When orthorhombic barium iron oxide (Ba2Fe6O11) (Pnnm) is calculated with r2SCAN+U, the hole mass (along a) is 19 m_e.

When rhombohedral cesium rubidium potassium hydride (Cs4RbK3H8) (R-3m) is calculated with r2SCAN+rVV10, the mean electron mass is 0.53 m_e.

When Se substituting for P in In4PAs3 (Pm) (1 in 4) is calculated with HSE06 (remark: doubtful: it includes the strain energy of another functional's geometry), the substitution energy is 0.29 eV.

When orthorhombic CaSO3 (Ama2) is calculated with r2SCAN, the nearest neighbours (S–O) is 1.53 Å and the nearest neighbours (Ca–O) is 2.38 Å.

When a Lu3Si5 contact to BAs(001) is calculated with r2SCAN with HSE06 band edges (remark: this method failed a lab check: a barrier's change between two contacts on one III–V crystal; this method failed a lab check: a barrier's change between two nitrides or other such compounds on Si or Ge), the electron barrier is 1.16 eV and the hole barrier is 0.60 eV.

When the (3-1-21) surface plane of rhombohedral zirconium niobium oxide (ZrNb3O6) (R-3) is calculated with r2SCAN, the surface energy is 1.26 J/m2.

We ran r2SCAN on the 99Ru Mössbauer spectrum of SrLa3Ru (Cmmm) and found that its isomer shift against Ru metal (Ru) is 0.31 mm/s, its quadrupole coupling (Ru) is 0.09 mm/s, its field gradient Vzz (Ru) is 1.16 ×10²¹ V/m² and its field gradient's asymmetry (Ru) is 0.17.

We ran r2SCAN+rVV10 on rhombohedral PtO2N2 (R-3m) and found that its bulk modulus is 47 GPa.